With r2SCAN meta-GGA, we obtain for orthorhombic NbWB in Cmcm, No. 63 a unit cell volume of 154.9 Å³ and a number of formula units Z of 4.